crystal	space group	case	method	remark	result
triclinic ZrHf₃Sr₄O₁₂	P1̄	n-type conduction	r²SCAN+SOC	-	Seebeck coefficient at 300 K (doping 1e+18 per cm³) -488 μV/K; Seebeck coefficient at 300 K (doping 1e+19 per cm³) -298 μV/K; Seebeck coefficient at 300 K (doping 1e+20 per cm³) -148 μV/K; Seebeck coefficient at 300 K (doping 1e+21 per cm³) -54 μV/K
FeGeOSe	Pca21	-	r²SCAN+rVV10	not the ground state	formation energy -0.7 eV/atom
monoclinic C₄H₆N₁₁NaO₂	C2/c	holes	r²SCAN+SOC	-	highest power factor over relaxation time (300 K) 5.6 ×10¹⁰ W/(m K² s); highest power factor over relaxation time (600 K) 8.9 ×10¹⁰ W/(m K² s); highest power factor over relaxation time (900 K) 10 ×10¹⁰ W/(m K² s)
rhombohedral Rh₃YH₆	R32	-	r²SCAN	-	wavelength (dip in reflectance) 450 nm; reflectance (dip in reflectance) 26 %
monoclinic WV₂O₈	Cm	point defect N_O, under growth conditions most conducive to the defect, on the 2a site at (0.9, 0, 0.11)	r²SCAN with HSE06 band edges	-	formation energy with Fermi level at valence band top (charge 0) 4.09 eV; formation energy with Fermi level at valence band top (charge -1) 5.83 eV
monoclinic SnCdCu₂SSe₃	Cm	-	PBE0+SOC	-	volume 24 Å³/atom
CaBi2PtO6	R3	-	r²SCAN	-	hole mass (in the ab plane) 2.8 m_e; hole mass (along c) 1.9 m_e
Cu3Ag	Pmma	-	r²SCAN	-	resistivity rise at 300 K 0.36 % per K; resistivity at 77 K 0.40 μΩ cm; resistivity of 8nm wire along best of three axes at 300 K 11 μΩ cm; current weighted mean free path at 300 K 34 nm; Drude lifetime at 300 K 28 fs; electronic thermal conductivity by Wiedemann Franz at 300 K 310 W/(m K)
Sc4PtCu2Al	R-3m	-	r²SCAN	-	quadrupole coupling size (Al) 2.90 MHz; highest NQR line (Al) 0.870 MHz
orthorhombic MnMoW₂B₄	Pmm2	-	r²SCAN	-	magnetic moment 0.3 μB/atom
V2Ga5 on InAlAs2(110)	-	-	r²SCAN with HSE06 band edges	this method failed its lab check	electron barrier 0.32 eV; hole barrier 1.04 eV
tetragonal Al₆NbZr	P4/mmm	-	r²SCAN	-	quadrupole coupling size (Nb) 70.8 MHz; highest NQR line (Nb) 11.8 MHz